| Crystal | Symmetry | Functional | Result |
|---|---|---|---|
| Pb4GeS4Se | No. 160 | LDA | volume of the unit cell (hexagonal axes) 714.4 Å³; number of formula units Z 3 |
| KCuWS4 | I-4 | r²SCAN | volume of the unit cell (14 atoms) 354.1 Å³ |
| IrPd | P-6m2 | r²SCAN | volume of the unit cell 29.19 Å³; number of atoms in the cell 2; volume per atom 14.60 Å³ |
| InMo | No. 221 | optB88-vdW | volume of the unit cell 37.06 Å³; number of formula units Z 1 |
| C6F4I2 | P21/c | r2SCAN+D3(BJ) | volume of the unit cell 423.0 Å³; number of atoms in the cell 24 |
| BaRuO4 | No. 141 | SevenNet-l3i5 (machine-learned potential) | volume of the unit cell (24 atoms) 474.0 Å³ |
| InGaAl2S6 | No. 8 | GGA-PBE | volume of the unit cell 414.7 Å³; number of formula units Z 2; volume per atom 20.74 Å³ |
| IrVF6 | R-3 | r2SCAN+U | volume of the unit cell (hexagonal axes) 293.3 Å³; number of atoms in the cell 24 |